Crystal, Space group, Case, Method, Result
SrBa3O4, Cmmm, n-type conduction, r2SCAN with spin–orbit coupling, Seebeck coefficient at 300 K (doping 1e+18 per cm³) -474 μV/K; Seebeck coefficient at 300 K (doping 1e+19 per cm³) -285 μV/K; Seebeck coefficient at 300 K (doping 1e+20 per cm³) -133 μV/K; Seebeck coefficient at 300 K (doping 1e+21 per cm³) -37 μV/K
Cu2Y2O2TeS, P4mm, -, r²SCAN, gap slope with pressure 46.8 meV/GPa; computed gap slope with log volume -4.15 eV; computed least direct gap slope with log volume -4.15 eV; hydrostatic bulk modulus 88.7 GPa